Simulation summary

r2SCAN gives δ-Pd₂Al₃ a net moment per formula unit of 0.00 μB. r2SCAN predicts that TaVFe₂ [#123] has a net moment of 2.13 μB/formula unit. PBE predicts that Hf2SbS5Br [P21/m] has a magnetic moment of 0.00 μB/formula unit. r2SCAN+rVV10 predicts that Sc₇U₂S₁₀ [#6] has a net magnetic moment of 0.00 μB per formula unit. LDA gives Mn₃PbGe₂ [#191] (remark: another spin order may be lower) a total magnetic moment of 5.40 μB per formula unit. r2SCAN+rVV10 predicts that NaTl₂GaSb₂ [#72] has a total magnetic moment of 0.00 μB/formula unit. HSE12s predicts that MnFe₂Pt [#139] (remark: not the ground state) has a magnetic moment of 10.72 μB/formula unit. HSEsol gives CoPd₃In₂ [#8] (remark: another spin order may be lower) a net magnetic moment per formula unit of 1.91 μB. r2SCAN gives V₃Mn₆ZnCd₂ [#65] (remark: doubtful; another spin order may be lower) a net magnetic moment per formula unit of 14.33 μB. r2SCAN predicts that strontium hexafluorosilicate [#132] has a magnetic moment per formula unit of 0.00 μB. r2SCAN predicts that YZr₂AlN [#63] has a total magnetic moment per formula unit of 0.00 μB. r2SCAN+rVV10 gives Rb₂BeSiTe₂Se₂ [#15] a magnetic moment of 0.00 μB per formula unit. r2SCAN gives Ca2BiO2(AsO4) [Cmc21] a net magnetic moment of 0.00 μB/formula unit. r2SCAN+rVV10 predicts that copper(I) sulfate [#70] has a total magnetic moment per formula unit of 0.00 μB. PBEsol gives NiPt₃ [#129] (remark: another spin order may be lower) a net moment of 0.80 μB per formula unit. PBEsol gives Hf₁₂TiN₇ [#148] a net moment of 0.00 μB per formula unit. PBEsol gives Sc₃Se₂S [#71] a net magnetic moment of 0.00 μB/formula unit. HSE06 predicts that TiPS₃ [#148] (remark: doubtful: a missing or small moment may come from starting with too little spin, or none) has a net moment per formula unit of 0.00 μB. r2SCAN+rVV10 gives Y2Bi2O [C2/m] a net moment of 0.00 μB per formula unit. r2SCAN gives Ca₅As₂O₂ [#46] a magnetic moment of 0.00 μB per formula unit. r2SCAN+rVV10 predicts that Rb₂KUS₄ [#10] has a net magnetic moment per formula unit of 0.00 μB. PBEsol predicts that Ni₂AuAg [#225] has a total magnetic moment per formula unit of 0.47 μB. r2SCAN gives CaSc₂Te₄ [#166] a magnetic moment of 0.00 μB/formula unit. r2SCAN+U gives PbBi₂Fe₂TiO₉ [#35] a total magnetic moment of 0.00 μB per formula unit. r2SCAN predicts that Ac₂Co₂O₃Se₂ [#139] has a net magnetic moment per formula unit of 0.00 μB. r2SCAN gives RbNaHfF6 [F-43m] a net moment of 0.00 μB per formula unit. r2SCAN gives Mn₂Pd₇Sn₃ [#139] (remark: the magnetic order is undecided) a total magnetic moment of 9.04 μB per formula unit. TASK gives nickel tantalate [#12] (remark: another spin order may be lower) a magnetic moment per formula unit of 2.00 μB. r2SCAN+U predicts that Bi₂CoMnO₆ [#14] has a net magnetic moment of 6.0 μB/formula unit. optB86b-vdW+U gives RbFeTe2 [C2/c] a total magnetic moment of 0.00 μB/formula unit. r2SCAN predicts that ScMnRh₂ [#123] (remark: the magnetic order is undecided) has a magnetic moment per formula unit of 4.6 μB. HSE06 gives CoCu₄Al₂ [#107] (remark: another spin order may be lower) a magnetic moment of 2.00 μB/formula unit.